tetragonal PrNiSi (praseodymium nickel silicide) in P4/nmm by EV93 (remark: another spin order may be lower) -> magnetic moment per formula unit 2.58 μB
rhombohedral TaAs2S2 in R3m by r2SCAN+D3 -> magnetic moment per formula unit 0.56 μB
tetragonal Mn-Au-Al compound Mn4AuAl5 in P4/mmm by r²SCAN (remark: another spin order may be lower) -> magnetic moment per formula unit 10.87 μB
monoclinic Co3RhSi2 (cobalt rhodium silicide) in P21/m by r²SCAN -> magnetic moment per formula unit 2.85 μB
tetragonal Th2CN in P4/mmm by r²SCAN -> magnetic moment per formula unit 0.00 μB
trigonal BeTiN2 (beryllium titanium nitride) in P3m1 by r²SCAN -> magnetic moment per formula unit 0.00 μB
tetragonal Rb2Mn4O9 (rubidium manganese oxide) in P42/m by PBE+U (remark: another spin order may be lower) -> magnetic moment per formula unit 12.0 μB
tetragonal Na2PtH2 (sodium platinum hydride) in I4/mmm by r²SCAN -> magnetic moment per formula unit 0.00 μB
orthorhombic LaIrSb3 (lanthanum iridium antimonide) in Pbcm by r²SCAN -> magnetic moment per formula unit 0.00 μB
hexagonal ThUOs2B6 (thorium uranium osmium boride) in P-6m2 by PBE -> magnetic moment per formula unit 0.00 μB
hexagonal Hf-Re-Co compound Hf9Re4Co in P63/mmc by r²SCAN -> magnetic moment per formula unit 0.00 μB
Mo2InGaO6 in Pm by PBEsol (remark: another spin order may be lower) -> magnetic moment per formula unit 3.63 μB